1. orthorhombic ScTaGe4 [Amm2]: r2SCAN unit cell volume 207.8 Å³, number of formula units Z 2
2. tetragonal La8Sb5Se [I-4]: r2SCAN+rVV10 unit cell volume 880.0 Å³, number of formula units Z 2
3. rhombohedral Ta2Mo2O11 [R-3m]: PBE+D3(BJ) unit cell volume (hexagonal axes, Z = 3) 705.6 Å³
4. tetragonal LiFeCl4 [I-4]: PET-OMat-S (machine-learned potential) (remark: doubtful: it relaxed to a cell whose proportions differ from the given one's by over 8%) unit cell volume (12 atoms) 363.6 Å³
5. spinel CuRh2Se4: r2SCAN unit cell volume 1095 Å³, number of formula units Z 8
6. orthorhombic PdGe: HSEsol unit cell volume 124.4 Å³, number of atoms in the cell 8
7. TaWN2 [Imm2]: r2SCAN unit cell volume (8 atoms) 83.70 Å³
8. monoclinic Zr2NbTiSi4 [Pm]: r2SCAN unit cell volume 130.8 Å³, number of atoms in the cell 8
9. orthorhombic SrCaZnGa [Amm2]: LDA unit cell volume 204.3 Å³, number of formula units Z 2
10. tetragonal AgCd2AlTe4 [I-42m]: PET-MAD-S 1.6+D3(BJ) (machine-learned potential) unit cell volume (Z = 2) 516.1 Å³
11. Ti6SnSb2 [P-62m]: PET-OMAD-S (machine-learned potential) unit cell volume 165.8 Å³, number of atoms in the cell 9
12. tetragonal ScTiAs [I4/mmm]: r2SCAN unit cell volume (Z = 4) 214.7 Å³, volume per atom 17.89 Å³
13. tetragonal Pd5Cu2Te [I4/mmm]: r2SCAN unit cell volume (Z = 2) 239.4 Å³
14. rhombohedral LiGeP [R3m]: r2SCAN unit cell volume (hexagonal axes, 9 atoms) 170.1 Å³
15. orthorhombic HfZrTiN3 [Imm2]: PBEsol unit cell volume 130.9 Å³, number of formula units Z 2
16. Rb2Mn2OSe2 [I4/mmm]: r2SCAN unit cell volume 324.0 Å³, number of atoms in the cell 14
17. tetragonal BaCu2Si2N [I4/mmm]: PBEsol unit cell volume 193.8 Å³, number of formula units Z 2, volume per atom 16.15 Å³
18. triclinic C14H14F2N2NiO10S2 [P-1]: r2SCAN+rVV10 unit cell volume 431.6 Å³, number of formula units Z 1, volume per atom 9.590 Å³
19. monoclinic ZrTa2N3 [C2/m]: PET-MAD-S 1.6 (machine-learned potential) unit cell volume (Z = 4) 268.6 Å³, volume per atom 11.19 Å³
20. cubic W6PdIr [Pm-3]: OFR2 unit cell volume (Z = 1) 123.6 Å³
21. Y3Cu4Al2 [C2/m]: PET-OMat-S (machine-learned potential) unit cell volume 345.5 Å³, number of formula units Z 2
22. alpha-Mg3Sb2: r2SCAN+rVV10 unit cell volume 129.6 Å³, number of atoms in the cell 5
23. Hg2TeS [P3m1]: r2SCAN+rVV10 unit cell volume 120.3 Å³, number of atoms in the cell 4, volume per atom 30.07 Å³
24. tetragonal ZnCl2 [P42/mnm]: r2SCAN+rVV10 unit cell volume (Z = 2) 123.7 Å³
25. orthorhombic YNiC2 [Amm2]: PBEsol unit cell volume (Z = 2) 94.38 Å³, volume per atom 11.80 Å³
26. MAX-phase Mo2GaC: PET-OMat-S (machine-learned potential) unit cell volume (Z = 2) 107.6 Å³
27. cubic Fe3Ge [Pm-3n]: r2SCAN unit cell volume (8 atoms) 98.89 Å³, volume per atom 12.36 Å³
28. orthorhombic TaV3Au8 [Immm]: PBEsol (remark: doubtful) unit cell volume 388.7 Å³, number of atoms in the cell 24, volume per atom 16.20 Å³
29. TaW2Re4 [I4mm]: PBEsol unit cell volume (Z = 2) 215.0 Å³
30. hexagonal Rb3EuSi2O7 [P63/mmc]: r2SCAN unit cell volume 433.4 Å³, number of formula units Z 2
31. orthorhombic MgB2C2 [Cmce]: r2SCAN unit cell volume 760.8 Å³, number of formula units Z 16, volume per atom 9.510 Å³
32. tetragonal LaRh2PtB [P4/mmm]: r2SCAN-L unit cell volume 80.68 Å³, number of atoms in the cell 5